First-principles data

KIO3 (potassium iodate) (space group R3c)
functional: HSE06 hybrid DFT
calculated Eg: 4.12 eV
experiment: KIO3 (P1): optical gap 4.02 eV (single crystal, 298 K, optical absorption edge)

PtCr2O8 (space group C2/m)
functional: HSE06 hybrid DFT
calculated Eg: 2.11 eV